DFT results

Calculations on C18H32MnN2O8P2 (No. 2) with r2SCAN+rVV10 yield an E_above_hull of 115 meV per atom, a cohesive energy of 4.58 eV per atom and a mass per unit volume of 1.55 g/cm³.
Calculations on FrKMnBr4 (No. 11) with r2SCAN+U+rVV10 yield an E_above_hull of 44 meV per atom, a mass per unit volume of 4.24 g/cm³ and a formation energy with SOC of -1.677 eV per atom.
Calculations on LiCmCl4 (No. 88) with r²SCAN yield an E_above_hull of 5 meV per atom, a cohesive energy of 4.15 eV per atom, a mass per unit volume of 4.65 g/cm³, a total moment μ_tot of 7 μB per formula unit and a formation energy with SOC of -2.371 eV per atom.
Calculations on NaLaCd2O4 (I4/mmm) with r²SCAN yield an E_above_hull of 34 meV per atom, a cohesive energy of 4.35 eV per atom and a mass per unit volume of 6.68 g/cm³.
With r2SCAN+rVV10, we obtain for Na2MnPa2Se6 (No. 12) an E_above_hull of 54 meV per atom, a cohesive energy of 4.67 eV per atom, a mass per unit volume of 5.77 g/cm³ and a formation energy with SOC of -1.424 eV per atom.
Calculations on Cs3IrF7 (No. 127) with r²SCAN yield an E_above_hull of 1 meV per atom, a cohesive energy of 3.91 eV per atom, a mass per unit volume of 5.32 g/cm³ and a formation energy with SOC of -2.544 eV per atom.
With r²SCAN, we obtain for SrCaCdF6 (No. 163) an E_above_hull of 99 meV per atom, a cohesive energy of 4.70 eV per atom and a mass per unit volume of 3.90 g/cm³.
Calculations on C18H16N2PtS2 (No. 9) with r2SCAN+rVV10 yield an E_above_hull of 174 meV per atom, a cohesive energy of 5.10 eV per atom, a mass per unit volume of 2.19 g/cm³ and a formation energy with SOC of -0.023 eV per atom.